DFT results

tetragonal YPd2P2 (#139); r2SCAN; DOS(E_F): 0.24 per eV per atom
monoclinic Sr6ZnIn3 (#11); r2SCAN; DOS(E_F): 0.39 per eV per atom
orthorhombic Ni4PtGa (#74); r2SCAN; DOS(E_F): 0.87 per eV per atom
orthorhombic niobium arsenide (NbAs) (#63); r2SCAN; DOS(E_F): 0.41 per eV per atom
tetragonal Ta2MoCo9 (#123); r2SCAN; DOS(E_F): 0.48 per eV per atom
trigonal Ca9Sn3N2 (#164); r2SCAN; DOS(E_F): 0.47 per eV per atom
monoclinic Na3U2HfN6 (#12); r2SCAN; DOS(E_F): 0.12 per eV per atom
tetragonal Ti2NbRu (#123); r2SCAN; DOS(E_F): 0.82 per eV per atom